According to PBEsol, TaW₅Mo (space group Fmm2, No. 42) has a conventional cell volume (Z = 4) of 444.0 Å³.

According to SevenNet-0 (machine-learned potential), TaMnZnAl₉ (space group P-6m2, No. 187) has a conventional cell volume (12 atoms) of 195.9 Å³.

According to PET-OMAD-S+D3(BJ) (machine-learned potential), ZrS₂Br₂ (space group C2/m, No. 12) has a conventional cell volume (20 atoms) of 476.0 Å³.

According to PBE, Sr4ScNbO8 (space group C2/m) has a conventional cell volume (Z = 2) of 421.0 Å³.

At the r2SCAN level, ZrW2 (space group Fd-3m) shows a conventional cell volume (24 atoms) of 445.2 Å³ and a volume per atom of 18.55 Å³.

At the r2SCAN+D3(BJ)-ATM+SOC level, YScAg3 (space group Cmcm) shows a conventional cell volume (20 atoms) of 409.9 Å³.

According to r2SCAN+rVV10, InGeBi (space group Pnma) has a conventional cell volume of 317.2 Å³ and a number of atoms in the cell of 12.

According to r2SCAN, Co₃Ir (space group Pm-3m, No. 221) has a conventional cell volume of 48.20 Å³ and a number of atoms in the cell of 4.